Calculated properties

With r2SCAN, we obtain for CuB6Se2 (space group Aea2) a total magnetic moment per formula unit of 0.00 μB.

With r2SCAN, we obtain for Ba2Zr2TiO8 (space group Cm, monoclinic) a total magnetic moment per formula unit of 0.00 μB.

With LDA+U, we obtain for InCrF4 (space group P-43m, cubic) (remark: another spin order may be lower) a total magnetic moment per formula unit of 3.0 μB.

Calculations on Cs2PaF7 (space group C2/c, monoclinic) with r2SCAN yield a total magnetic moment per formula unit of 0.00 μB.

Calculations on Na3LiBe2F8 (space group P21/c) with r2SCAN yield a total magnetic moment per formula unit of 0.00 μB.

With PBE, we obtain for CoNiSi (space group F-43m) (remark: another spin order may be lower) a total magnetic moment per formula unit of 1.66 μB.

With HSE06, we obtain for Rh2UO6 (space group P42/mnm) a total magnetic moment per formula unit of 0.00 μB.

Calculations on GeSiO4 (space group P3121, trigonal) with PBE yield a total magnetic moment per formula unit of 0.00 μB.

With PBE, we obtain for Zr3Co5Al3 (space group P3m1, trigonal) a total magnetic moment per formula unit of 0.00 μB.

With r2SCAN, we obtain for NaZnAl (space group Pnma) a total magnetic moment per formula unit of 0.00 μB.

Calculations on KCoSn3O8 (space group Cm, monoclinic) with PBE+U yield a total magnetic moment per formula unit of 0.00 μB.

With r2SCAN, we obtain for Ti7Co6Sn7 (space group R3, rhombohedral) a total magnetic moment per formula unit of 0.00 μB.

Calculations on MgZrTe3 (space group Pc) with r²SCAN+rVV10 yield a total magnetic moment per formula unit of 0.00 μB.

Calculations on Cs3Ti2CrF12 (space group Amm2, orthorhombic) with PBEsol (remark: another spin order may be lower) yield a total magnetic moment per formula unit of 5.00 μB.

With r2SCAN, we obtain for YbIn2Te3 (space group I4/mmm, tetragonal) (remark: the magnetic order is undecided) a total magnetic moment per formula unit of 0.25 μB.

Calculations on Tl2AgInSb2Te2Se4 (space group P-3m1, trigonal) with r2SCAN yield a total magnetic moment per formula unit of 0.00 μB.